| compound | symmetry | theory | result |
|---|---|---|---|
| ScB₃C₃ | No. 193 | r²SCAN+rVV10 | net magnetic moment 0.00 μB per formula unit |
| Ba₃CaH₂S₃ | No. 123 | r²SCAN | M_tot 0.00 μB per formula unit |